{"formula": "In3GaN4", "sg": "R-3m", "xc": "PBEsol", "lowest optical phonon at the zone centre (negative if imaginary) [cm⁻¹]": 86.69}
{"formula": "GaAlN2", "sg": "Pmn21", "xc": "SevenNet-l3i5 (machine-learned potential)", "lowest optical phonon at the zone centre (negative if imaginary) [cm⁻¹]": 157.2}
{"formula": "Cu2SnPd", "sg": "P-6m2", "xc": "PET-OMat-S (machine-learned potential)", "lowest optical phonon at the zone centre (negative if imaginary) [cm⁻¹]": 82.94}
{"formula": "K2HgO2", "sg": "I4/mmm", "xc": "PBEsol", "lowest optical phonon at the zone centre (negative if imaginary) [cm⁻¹]": 80.74, "mean lattice thermal conductivity at 300 K [W/(m K)]": 2.791, "lattice thermal conductivity across the c axis at 300 K [W/(m K)]": 2.482, "lattice thermal conductivity along the c axis at 300 K [W/(m K)]": 3.409, "mean lattice thermal conductivity at 300 K with a single isotope of each element [W/(m K)]": 2.805}
{"formula": "InAlO3", "sg": "R-3", "xc": "PBEsol", "lowest optical phonon at the zone centre (negative if imaginary) [cm⁻¹]": 143.2, "mean electronic relative permittivity": 4.131, "long-wavelength refractive index (mean over directions)": 2.032, "birefringence (extraordinary less ordinary index)": 0.020}
{"formula": "InAuAgSn", "sg": "P3m1", "xc": "PBEsol", "lowest optical phonon at the zone centre (negative if imaginary) [cm⁻¹]": 76.40, "resistivity from phonons at 300 K (in the basal plane) [μΩ cm]": 9.473, "resistivity from phonons at 300 K (along c) [μΩ cm]": 15.54, "electron-phonon coupling constant λ": 0.452, "electrons' mean free path at 300 K [nm]": 10.96}
{"formula": "HfTi2NbN4", "sg": "P-6m2", "xc": "r²SCAN", "lowest optical phonon at the zone centre (negative if imaginary) [cm⁻¹]": 92.69}
{"formula": "CdZnS2", "sg": "P-4m2", "case": "-1.2% biaxial strain in the (001) plane", "xc": "Stillinger-Weber (force field)", "lowest optical phonon at the zone centre (negative if imaginary) [cm⁻¹]": 133.4}